| compound | symmetry | functional | remark | result | measured |
|---|---|---|---|---|---|
| Al2ZnSc3 | P4/mmm | DFT (r2SCAN) | - | E_hull 0.0 meV atom⁻¹; cohesive energy per atom 3.92 eV per atom; DOS(EF) 0.50 per eV per atom; unrenormalized Sommerfeld coefficient γ0 7.02 mJ/(mol K²); ρ 3.71 g cm⁻³ | - |
| Nb2FeSi2 | C2/m | DFT (r2SCAN) | - | E_hull 48 meV atom⁻¹; cohesive energy per atom 5.93 eV per atom; DOS(EF) 0.50 per eV per atom; unrenormalized Sommerfeld coefficient γ0 5.95 mJ/(mol K²); ρ 6.91 g cm⁻³ | - |
| MgAg2Au | F-43m | DFT (r2SCAN) | - | E_hull 61 meV atom⁻¹; cohesive energy per atom 2.96 eV per atom; DOS(EF) 0.27 per eV per atom; unrenormalized Sommerfeld coefficient γ0 2.60 mJ/(mol K²); ρ 10.39 g cm⁻³; SOC-corrected formation energy -0.246 eV per atom | - |
| In4PdCa | Pmma | DFT (r2SCAN) | - | E_hull 59 meV atom⁻¹; cohesive energy per atom 3.11 eV per atom; DOS(EF) 0.35 per eV per atom; unrenormalized Sommerfeld coefficient γ0 4.86 mJ/(mol K²); ρ 7.08 g cm⁻³ | - |
| GaIn3Ca3 | C2/m | DFT (r2SCAN) | - | E_hull 43 meV atom⁻¹; cohesive energy per atom 2.87 eV per atom; DOS(EF) 0.42 per eV per atom; unrenormalized Sommerfeld coefficient γ0 6.86 mJ/(mol K²); ρ 4.53 g cm⁻³ | - |
| YPdAl3 | Pnma | DFT (r2SCAN) | - | E_hull 43 meV atom⁻¹; cohesive energy per atom 4.51 eV per atom; DOS(EF) 0.36 per eV per atom; unrenormalized Sommerfeld coefficient γ0 4.25 mJ/(mol K²); ρ 4.89 g cm⁻³ | - |
| Ga2ZnAg4Mg2 | C2/m | DFT (r2SCAN) | - | E_hull 43 meV atom⁻¹; cohesive energy per atom 2.53 eV per atom; DOS(EF) 0.27 per eV per atom; unrenormalized Sommerfeld coefficient γ0 5.67 mJ/(mol K²); ρ 7.34 g cm⁻³ | - |
| PuNd3N4 | P2/c | DFT (r2SCAN) | 4f levels left out | E_hull 2 meV atom⁻¹; DOS(EF) 0.35 per eV per atom; unrenormalized Sommerfeld coefficient γ0 6.56 mJ/(mol K²); ρ 9.20 g cm⁻³; total moment (4f moments not included) 0.00 μB per formula unit | - |
| PdIrYGe2 | I-4m2 | DFT (r2SCAN) | - | E_hull 68 meV atom⁻¹; cohesive energy per atom 5.40 eV per atom; DOS(EF) 0.49 per eV per atom; unrenormalized Sommerfeld coefficient γ0 5.75 mJ/(mol K²); ρ 9.92 g cm⁻³; SOC-corrected formation energy -0.770 eV per atom | - |
| PuCu2Cs2O6 | R-3m | DFT (r2SCAN) | - | E_hull 117 meV atom⁻¹; cohesive energy per atom 4.40 eV per atom; DOS(EF) 0.28 per eV per atom; unrenormalized Sommerfeld coefficient γ0 7.3 mJ/(mol K²); ρ 6.20 g cm⁻³; SOC-corrected formation energy -1.777 eV per atom | - |
| ScZrCoRu | F-43m | DFT (r2SCAN) | - | E_hull 11 meV atom⁻¹; cohesive energy per atom 5.71 eV per atom; DOS(EF) 0.32 per eV per atom; unrenormalized Sommerfeld coefficient γ0 3.00 mJ/(mol K²); ρ 7.48 g cm⁻³ | - |
| IrTi3C | Imma | DFT (r2SCAN) | - | E_hull 45 meV atom⁻¹; cohesive energy per atom 6.60 eV per atom; DOS(EF) 0.63 per eV per atom; unrenormalized Sommerfeld coefficient γ0 7.50 mJ/(mol K²); ρ 8.21 g cm⁻³; SOC-corrected formation energy -0.842 eV per atom | - |
| Al7Rh5Sc6 | P63/mcm | DFT (r2SCAN) | - | E_hull 0.0 meV atom⁻¹; cohesive energy per atom 5.21 eV per atom; DOS(EF) 0.49 per eV per atom; unrenormalized Sommerfeld coefficient γ0 20.9 mJ/(mol K²); ρ 5.40 g cm⁻³ | - |
| GaZn6PdBa2 | R-3m | DFT (r2SCAN) | - | E_hull 62 meV atom⁻¹; cohesive energy per atom 2.31 eV per atom; DOS(EF) 0.45 per eV per atom; unrenormalized Sommerfeld coefficient γ0 10.7 mJ/(mol K²); ρ 6.27 g cm⁻³ | - |
| α-MoB2 | - | DFT (r2SCAN) | - | E_hull 178 meV atom⁻¹; cohesive energy per atom 6.28 eV per atom; DOS(EF) 0.49 per eV per atom; unrenormalized Sommerfeld coefficient γ0 3.45 mJ/(mol K²); ρ 7.45 g cm⁻³ | cohesive energy 6.55 eV per atom (hexagonal, atomization energy from thermochemical data at 298 K), density 7780 kg/m³ (AlB2 type); MoB2 (phase not stated): Sommerfeld coefficient 3.39 mJ/(mol K²) |
| Au4PdSc5 | P4/mmm | DFT (r2SCAN) | - | E_hull 6 meV atom⁻¹; cohesive energy per atom 4.66 eV per atom; DOS(EF) 0.59 per eV per atom; unrenormalized Sommerfeld coefficient γ0 14.0 mJ/(mol K²); ρ 9.74 g cm⁻³; SOC-corrected formation energy -0.890 eV per atom | - |
| Ir4Ba3Ge4 | I-43m | DFT (r2SCAN) | - | E_hull 80 meV atom⁻¹; cohesive energy per atom 5.16 eV per atom; DOS(EF) 0.57 per eV per atom; unrenormalized Sommerfeld coefficient γ0 14.7 mJ/(mol K²); ρ 10.05 g cm⁻³; SOC-corrected formation energy -0.596 eV per atom | - |
| CuSrSi2 | P21/m | DFT (r2SCAN) | - | E_hull 57 meV atom⁻¹; cohesive energy per atom 4.14 eV per atom; DOS(EF) 0.25 per eV per atom; unrenormalized Sommerfeld coefficient γ0 2.36 mJ/(mol K²); ρ 4.47 g cm⁻³ | - |
| PuThRb2S4 | P2/m | r2SCAN+rVV10 | - | E_hull 44 meV atom⁻¹; cohesive energy per atom 4.97 eV per atom; DOS(EF) 0.31 per eV per atom; unrenormalized Sommerfeld coefficient γ0 5.76 mJ/(mol K²); ρ 5.61 g cm⁻³; SOC-corrected formation energy -1.945 eV per atom | - |
| YbPdC2O6 | P-1 | DFT (r2SCAN) | - | E_hull 48 meV atom⁻¹; cohesive energy per atom 5.57 eV per atom; DOS(EF) 0.50 per eV per atom; unrenormalized Sommerfeld coefficient γ0 11.8 mJ/(mol K²); ρ 5.51 g cm⁻³; SOC-corrected formation energy -1.724 eV per atom | - |
| AgRu2La5 | I4/mcm | DFT (r2SCAN) | - | E_hull 19 meV atom⁻¹; cohesive energy per atom 4.69 eV per atom; DOS(EF) 0.77 per eV per atom; unrenormalized Sommerfeld coefficient γ0 14.48 mJ/(mol K²); ρ 7.40 g cm⁻³ | - |
| Pd2SbTe | P-6m2 | DFT (r2SCAN) | - | E_hull 7 meV atom⁻¹; cohesive energy per atom 3.65 eV per atom; DOS(EF) 0.49 per eV per atom; unrenormalized Sommerfeld coefficient γ0 4.56 mJ/(mol K²); ρ 9.03 g cm⁻³; SOC-corrected formation energy -0.390 eV per atom | - |
| La6Bi2Sb3Te | C2/m | r2SCAN+rVV10 | - | E_hull 2 meV atom⁻¹; cohesive energy per atom 4.98 eV per atom; DOS(EF) 0.23 per eV per atom; unrenormalized Sommerfeld coefficient γ0 6.5 mJ/(mol K²); ρ 6.87 g cm⁻³; SOC-corrected formation energy -1.527 eV per atom | - |
| AuCs4Br7 | C2/m | r2SCAN+rVV10 | - | E_hull 83 meV atom⁻¹; cohesive energy per atom 2.83 eV per atom; DOS(EF) 0.08 per eV per atom; unrenormalized Sommerfeld coefficient γ0 2.3 mJ/(mol K²); ρ 4.25 g cm⁻³; SOC-corrected formation energy -1.387 eV per atom | - |
| Co2GdSiP | I4mm | DFT (r2SCAN) | - | E_hull 16 meV atom⁻¹; cohesive energy per atom 5.20 eV per atom; DOS(EF) 0.43 per eV per atom; unrenormalized Sommerfeld coefficient γ0 5.10 mJ/(mol K²); ρ 7.75 g cm⁻³ | - |
| Th3GeSe2 | Immm | r2SCAN+rVV10 | - | E_hull 0.0 meV atom⁻¹; cohesive energy per atom 6.28 eV per atom; DOS(EF) 0.65 per eV per atom; unrenormalized Sommerfeld coefficient γ0 9.12 mJ/(mol K²); ρ 9.60 g cm⁻³; SOC-corrected formation energy -1.521 eV per atom | - |
| SnRh6Mg5 | Cmmm | DFT (r2SCAN) | - | E_hull 0.0 meV atom⁻¹; cohesive energy per atom 4.28 eV per atom; DOS(EF) 0.35 per eV per atom; unrenormalized Sommerfeld coefficient γ0 10.0 mJ/(mol K²); ρ 7.91 g cm⁻³; SOC-corrected formation energy -0.570 eV per atom | - |
| Cu4Pd3Ni2 | C2/m | DFT (r2SCAN) | - | E_hull 80 meV atom⁻¹; cohesive energy per atom 4.15 eV per atom; DOS(EF) 0.59 per eV per atom; unrenormalized Sommerfeld coefficient γ0 12.42 mJ/(mol K²); ρ 10.16 g cm⁻³ | - |
| K3HgPb4 | Pmmn | DFT (r2SCAN) | - | E_hull 22 meV atom⁻¹; cohesive energy per atom 2.07 eV per atom; DOS(EF) 0.31 per eV per atom; unrenormalized Sommerfeld coefficient γ0 5.84 mJ/(mol K²); ρ 6.09 g cm⁻³; SOC-corrected formation energy -0.321 eV per atom | - |
| AuGeTe3 | C2/m | r2SCAN+rVV10 | - | E_hull 67 meV atom⁻¹; cohesive energy per atom 3.08 eV per atom; DOS(EF) 0.28 per eV per atom; unrenormalized Sommerfeld coefficient γ0 3.35 mJ/(mol K²); ρ 7.07 g cm⁻³; SOC-corrected formation energy 0.001 eV per atom | - |
| Ga3RhRu2Pa3 | P-62m | DFT (r2SCAN) | - | E_hull 0.0 meV atom⁻¹; cohesive energy per atom 5.80 eV per atom; DOS(EF) 0.69 per eV per atom; unrenormalized Sommerfeld coefficient γ0 14.67 mJ/(mol K²); ρ 11.92 g cm⁻³; SOC-corrected formation energy -0.761 eV per atom | - |
| Ti4GaSn | C2/m | DFT (r2SCAN) | - | E_hull 72 meV atom⁻¹; cohesive energy per atom 4.50 eV per atom; DOS(EF) 0.57 per eV per atom; unrenormalized Sommerfeld coefficient γ0 7.98 mJ/(mol K²); ρ 6.12 g cm⁻³; SOC-corrected formation energy -0.365 eV per atom | - |